{"formula": "LaFe2Ga2C", "sg": "P4/mmm", "xc": "DFT-r2SCAN", "g(E_F) [per eV per atom]": 0.42}
{"formula": "Sr2PdAgN", "sg": "P4/mmm", "xc": "DFT-r2SCAN", "g(E_F) [per eV per atom]": 0.35}
{"formula": "Sr3Al2Si3", "sg": "Cmcm", "xc": "DFT-r2SCAN", "g(E_F) [per eV per atom]": 0.42}
{"formula": "NiIr4", "sg": "R-3m", "xc": "DFT-r2SCAN", "g(E_F) [per eV per atom]": 1.03}